Computed values

r2SCAN predicts that tetragonal TaPd<sub>6</sub>Al [P4/mmm, #123] has a volume of the unit cell of 118.8 Å³ and a number of atoms in the cell of 8. r2SCAN predicts that trigonal Hf<sub>2</sub>WMo<sub>3</sub>N<sub>6</sub> [P3m1, #156] has a volume of the conventional unit cell of 127.3 Å³ and a number of formula units Z of 1.